Simulation summary

## FeCo2Ni5 in Pbam
DFT-HSE06 results
theoretical energy band gap: 0.00 eV

## AgSeBr4 in C2/c
DFT-HSE06 results
theoretical energy band gap: 0.52 eV

## InGaAl2N3Sb in Pm
DFT-HSE06 results
theoretical energy band gap: 0.00 eV

## Pt4Pd4MgCd in C2/m
DFT-HSE06 results
theoretical energy band gap: 0.00 eV

## Ti2Fe2Rh2InAl in P-4m2
DFT-r2SCAN results
theoretical energy band gap: 0.00 eV

## C6H6IP in P21/m, -2.4% uniaxial strain along [010], other dimensions held
HSE03 results
theoretical energy band gap: 3.35 eV

## Cs2KYBr6 in Fm-3m, (001) in-plane biaxial strain of +2.4%
evGW0@PBEsol results
theoretical energy band gap: 6.74 eV

## Ba2InPaS6 in P2_1/c
DFT-r2SCAN results
theoretical energy band gap: 1.98 eV

## Ca4RuN4 in P-1
DFT-HSE06 results
theoretical energy band gap: 0.87 eV

## Ga10Ge2O19 in P1
DD-r²SCANH with spin-orbit coupling results
theoretical energy band gap: 5.45 eV

## BiSb3Se4Te2 in R3m
DFT (LDA) results
theoretical energy band gap: 0.35 eV

## GaAl4N5 in I4/m, +0.5% uniaxial strain along [001]
evGW0@r²SCAN results
theoretical energy band gap: 5.22 eV

## MnNiTe in R3m
DFT-HSE06 results
theoretical energy band gap: 0.70 eV

## Mg4Ir2InSn in P-6m2
DFT-r2SCAN results
theoretical energy band gap: 0.00 eV

## HfV3C2N2 in Pmmm
DFT-HSE06 results
theoretical energy band gap: 0.00 eV

## Pd5Sn in R32, (10-10)-oriented surface, 6.9-Å-thick slab
DFT-HSE06 results
theoretical energy band gap: 0.00 eV

## InPbTe in C2/m
HISS results
theoretical energy band gap: 0.00 eV

## Rb2LiGaBi2 in Ibam
DFT-HSE06 results
theoretical energy band gap: 0.79 eV

## CsNaNbBr6 in P-31c
r²SCAN+rVV10 results
theoretical energy band gap: 0.38 eV

## KHo2CuSe4 in Cmcm
r²SCAN+rVV10 results
remark: 4f levels left out
theoretical energy band gap: 1.08 eV

## SrLaAuS3 in Cmcm
r²SCAN+SOC results
theoretical energy band gap: 1.90 eV

## InBi2Te4 in R-3m, R-3m order with 40% unlike pairs
HSE06+D3(BJ) results
theoretical energy band gap: 0.00 eV

## Sr7TiN6 in Pbcn
DFT-HSE06 results
theoretical energy band gap: 2.41 eV

## Pu2Br3F2 in C2/m
DFT-HSE06 results
theoretical energy band gap: 0.36 eV